Calculated properties

Q: What does r2SCAN meta-GGA give for SrAg$_{4}$Bi$_{3}$MnCr$_{15}$O$_{56}$ in No. 1?
A: The total magnetic moment is 0.00 μB/formula unit.

Q: What does HSE06 hybrid DFT give for Pt$_{2}$SnO$_{6}$ in No. 10?
A: The total magnetic moment is 0.00 μB/formula unit.